DFT results

trigonal Mg2SrAs2 [P-3m1] / B3LYP / unit cell volume (5 atoms): 128.4 Å³ / volume per atom: 25.69 Å³
orthorhombic HfNa2GeO5 [Cmc21] / r2SCAN+rVV10 / unit cell volume (36 atoms): 466.2 Å³ / volume per atom: 12.95 Å³